According to PBEsol, LiCeNi2P2 (space group P-3m1) has a resistivity anisotropy ρ_max/ρ_min of 2.29, a phonon-limited electrical resistivity at 300 K in the lowest-resistivity direction of 56.68 μΩ·cm, a ρ(300 K) for 8 nm × 8 nm wire of 75.2 μΩ·cm, a Drude relaxation time at 300 K of 14.1 fs, a ħω_p (PBEsol) of 2.23 eV and a phonon-limited electrical resistivity at 77 K from the Ziman formula of 11.13 μΩ·cm.

According to PBEsol, La2NF (space group R-3m) has a resistivity anisotropy ρ_max/ρ_min of 2.88, a phonon-limited electrical resistivity at 300 K in the lowest-resistivity direction of 16.30 μΩ·cm, a ρ(300 K) for 8 nm × 8 nm wire of 30.9 μΩ·cm, a Drude relaxation time at 300 K of 12.3 fs, a ħω_p (PBEsol) of 4.37 eV and a phonon-limited electrical resistivity at 77 K from the Ziman formula of 3.12 μΩ·cm.